Simulation summary

YScPdCu (Amm2) by r2SCAN+SOC -> D(E) averaged from about 0.2 eV below to about 0.2 eV above EF 0.673 states/eV per atom, average vF 3.813 10⁵ m/s
(H₃O)₂GeF₆·2H₂O (P2₁/c, monoclinic) by r2SCAN+rVV10 -> principal EFG component Vzz at the Ge site -4.00 ×10²¹ V/m², EFG asymmetry parameter η at the Ge site 0.48, Ge quadrupolar coupling constant CQ (absolute value) 19.0 MHz, maximum germanium nuclear quadrupole resonance (NQR) frequency 3.10 MHz
Sc₂TaC₂N (P-3m1, trigonal) by revTPSS -> atomic volume 11.5 A^3/atom
Cs₃Sb₂(NO₃)₃F₆ (C2/c, monoclinic) by DFT (r2SCAN) -> hole effective mass mh* at 4° from [001] 2.5 m_e, hole eff. mass (4° from bc-plane normal) 29 m_e